Simulation summary

Sn<sub>2</sub>Pd<sub>9</sub>Ti (space group P4/mmm); r²SCAN; interband imaginary permittivity ε″ at 3 eV: 17; interband imaginary permittivity ε″ at 5 eV: 5.7
Y<sub>4</sub>GeTe<sub>3</sub> (space group I4/mmm); r2SCAN+rVV10; interband imaginary permittivity ε″ at 3 eV: 6.7; interband imaginary permittivity ε″ at 5 eV: 8.7
Ga<sub>3</sub>Pd<sub>2</sub>IrMg<sub>3</sub> (space group P-62m); r²SCAN; interband imaginary permittivity ε″ at 0.5 eV: 88; interband imaginary permittivity ε″ at 0.75 eV: 41; interband imaginary permittivity ε″ at 1 eV: 37; interband imaginary permittivity ε″ at 1.25 eV: 27; interband imaginary permittivity ε″ at 1.5 eV: 25; interband imaginary permittivity ε″ at 2 eV: 12
Zr3Ru2Cu (space group P4/mmm); r²SCAN; interband imaginary permittivity ε″ at 3 eV: 13; interband imaginary permittivity ε″ at 5 eV: 14
Rh<sub>5</sub>NbTi<sub>2</sub> (space group Pbam); r²SCAN; interband imaginary permittivity ε″ at 0.5 eV: 86; interband imaginary permittivity ε″ at 0.75 eV: 51; interband imaginary permittivity ε″ at 1 eV: 41; interband imaginary permittivity ε″ at 1.25 eV: 38; interband imaginary permittivity ε″ at 1.5 eV: 35; interband imaginary permittivity ε″ at 2 eV: 30
CuNi<sub>3</sub>Sr<sub>2</sub>Ge<sub>2</sub> (space group P3m1); r²SCAN; interband imaginary permittivity ε″ at 0.5 eV: 35; interband imaginary permittivity ε″ at 0.75 eV: 13; interband imaginary permittivity ε″ at 1 eV: 8.3; interband imaginary permittivity ε″ at 1.25 eV: 10; interband imaginary permittivity ε″ at 1.5 eV: 13; interband imaginary permittivity ε″ at 2 eV: 8.6
IrLa<sub>6</sub>Se<sub>3</sub>S<sub>2</sub> (space group C2/m); r2SCAN+rVV10; interband imaginary permittivity ε″ at 3 eV: 6.9; interband imaginary permittivity ε″ at 5 eV: 7.0
Ni<sub>10</sub>Zr<sub>7</sub> (space group Cmce); r²SCAN; interband imaginary permittivity ε″ at 3 eV: 15; interband imaginary permittivity ε″ at 5 eV: 9.9
Sn5PSe4 (space group I4/mmm); r2SCAN+rVV10; interband imaginary permittivity ε″ at 3 eV: 18; interband imaginary permittivity ε″ at 5 eV: 4.4
Ga<sub>2</sub>Mg<sub>4</sub>Y (space group Cmmm); r²SCAN; interband imaginary permittivity ε″ at 0.5 eV: 43; interband imaginary permittivity ε″ at 0.75 eV: 44; interband imaginary permittivity ε″ at 1 eV: 35; interband imaginary permittivity ε″ at 1.25 eV: 29; interband imaginary permittivity ε″ at 1.5 eV: 27; interband imaginary permittivity ε″ at 2 eV: 26
hcp Ho; r²SCAN; interband imaginary permittivity ε″ at 3 eV: 13; interband imaginary permittivity ε″ at 5 eV: 3.4
ZnIr<sub>2</sub>W (space group P4/mmm); r²SCAN; interband imaginary permittivity ε″ at 0.5 eV: 30; interband imaginary permittivity ε″ at 0.75 eV: 22; interband imaginary permittivity ε″ at 1 eV: 23; interband imaginary permittivity ε″ at 1.25 eV: 20; interband imaginary permittivity ε″ at 1.5 eV: 19; interband imaginary permittivity ε″ at 2 eV: 34
orthorhombic W<sub>2</sub>C; r²SCAN; interband imaginary permittivity ε″ at 0.5 eV: 78; interband imaginary permittivity ε″ at 0.75 eV: 56; interband imaginary permittivity ε″ at 1 eV: 54; interband imaginary permittivity ε″ at 1.25 eV: 42; interband imaginary permittivity ε″ at 1.5 eV: 31; interband imaginary permittivity ε″ at 2 eV: 17
CaSrSi (space group P-62m); r²SCAN; interband imaginary permittivity ε″ at 3 eV: 9.0; interband imaginary permittivity ε″ at 5 eV: 3.7
Zn<sub>8</sub>Rh<sub>2</sub>Mg (space group C2/m); r²SCAN; interband imaginary permittivity ε″ at 0.5 eV: 76; interband imaginary permittivity ε″ at 0.75 eV: 57; interband imaginary permittivity ε″ at 1 eV: 45; interband imaginary permittivity ε″ at 1.25 eV: 32; interband imaginary permittivity ε″ at 1.5 eV: 23; interband imaginary permittivity ε″ at 2 eV: 17
Rh<sub>2</sub>Co (space group P-3m1); r²SCAN; interband imaginary permittivity ε″ at 3 eV: 17; interband imaginary permittivity ε″ at 5 eV: 4.6
CuIr<sub>2</sub>Si (space group Fm-3m); r²SCAN; interband imaginary permittivity ε″ at 3 eV: 10; interband imaginary permittivity ε″ at 5 eV: 9.8
NiCrP (space group P-62m); r²SCAN; interband imaginary permittivity ε″ at 0.5 eV: 35; interband imaginary permittivity ε″ at 0.75 eV: 31; interband imaginary permittivity ε″ at 1 eV: 30; interband imaginary permittivity ε″ at 1.25 eV: 31; interband imaginary permittivity ε″ at 1.5 eV: 25; interband imaginary permittivity ε″ at 2 eV: 17
Al<sub>2</sub>CuMn (space group P4/mmm); r²SCAN; interband imaginary permittivity ε″ at 3 eV: 15; interband imaginary permittivity ε″ at 5 eV: 10
In<sub>6</sub>NiMgSr<sub>2</sub> (space group P-3m1); r²SCAN; interband imaginary permittivity ε″ at 0.5 eV: 89; interband imaginary permittivity ε″ at 0.75 eV: 51; interband imaginary permittivity ε″ at 1 eV: 33; interband imaginary permittivity ε″ at 1.25 eV: 25; interband imaginary permittivity ε″ at 1.5 eV: 25; interband imaginary permittivity ε″ at 2 eV: 19
Zn<sub>5</sub>Co<sub>3</sub> (space group Cmmm); r²SCAN; interband imaginary permittivity ε″ at 3 eV: 15; interband imaginary permittivity ε″ at 5 eV: 10
GaCuNi<sub>2</sub> (space group Pmmn); r²SCAN; interband imaginary permittivity ε″ at 0.5 eV: 32; interband imaginary permittivity ε″ at 0.75 eV: 21; interband imaginary permittivity ε″ at 1 eV: 23; interband imaginary permittivity ε″ at 1.25 eV: 22; interband imaginary permittivity ε″ at 1.5 eV: 19; interband imaginary permittivity ε″ at 2 eV: 14
La<sub>4</sub>B<sub>3</sub>C<sub>4</sub> (space group P2/m); r²SCAN; interband imaginary permittivity ε″ at 3 eV: 5.4; interband imaginary permittivity ε″ at 5 eV: 7.0
CuCoLaGe<sub>2</sub> (space group I-4m2); r²SCAN; interband imaginary permittivity ε″ at 3 eV: 13; interband imaginary permittivity ε″ at 5 eV: 9.7
Al<sub>4</sub>AuSrGe<sub>2</sub> (space group R-3m); r²SCAN; interband imaginary permittivity ε″ at 0.5 eV: 24; interband imaginary permittivity ε″ at 0.75 eV: 16; interband imaginary permittivity ε″ at 1 eV: 9.1; interband imaginary permittivity ε″ at 1.25 eV: 9.1; interband imaginary permittivity ε″ at 1.5 eV: 9.6; interband imaginary permittivity ε″ at 2 eV: 11
Ga<sub>7</sub>Zn<sub>3</sub> (space group C2/m); r²SCAN; interband imaginary permittivity ε″ at 0.5 eV: 162; interband imaginary permittivity ε″ at 0.75 eV: 84; interband imaginary permittivity ε″ at 1 eV: 42; interband imaginary permittivity ε″ at 1.25 eV: 30; interband imaginary permittivity ε″ at 1.5 eV: 28; interband imaginary permittivity ε″ at 2 eV: 21
Pt<sub>6</sub>ZrSc (space group P4/mmm); r²SCAN; interband imaginary permittivity ε″ at 0.5 eV: 12; interband imaginary permittivity ε″ at 0.75 eV: 22; interband imaginary permittivity ε″ at 1 eV: 16; interband imaginary permittivity ε″ at 1.25 eV: 17; interband imaginary permittivity ε″ at 1.5 eV: 21; interband imaginary permittivity ε″ at 2 eV: 38
InBa<sub>5</sub>I<sub>4</sub> (space group I4/m); r2SCAN+rVV10; interband imaginary permittivity ε″ at 3 eV: 2.6; interband imaginary permittivity ε″ at 5 eV: 1.6
GaNi<sub>7</sub>Ge<sub>2</sub> (space group I4/mmm); r²SCAN; interband imaginary permittivity ε″ at 3 eV: 9.6; interband imaginary permittivity ε″ at 5 eV: 6.6
La<sub>2</sub>Se<sub>5</sub> (space group Cmcm); r2SCAN+rVV10; interband imaginary permittivity ε″ at 3 eV: 3.1; interband imaginary permittivity ε″ at 5 eV: 7.8
Cu<sub>2</sub>NiMg<sub>3</sub> (space group Cmmm); r²SCAN; interband imaginary permittivity ε″ at 3 eV: 6.2; interband imaginary permittivity ε″ at 5 eV: 3.9
Ga<sub>5</sub>Ag<sub>2</sub>Ca (space group Immm); r²SCAN; interband imaginary permittivity ε″ at 0.5 eV: 71; interband imaginary permittivity ε″ at 0.75 eV: 42; interband imaginary permittivity ε″ at 1 eV: 50; interband imaginary permittivity ε″ at 1.25 eV: 52; interband imaginary permittivity ε″ at 1.5 eV: 45; interband imaginary permittivity ε″ at 2 eV: 31